First-principles data

| formula | space group | theory | computed band-gap energy [eV] |
|---|---|---|---|
| NaGe2N3 | Cmc21 | GW (G₀W₀@r²SCAN) | 4.4 |
| ScZr2W6 | P-3m1 | r2SCAN | 0.0 |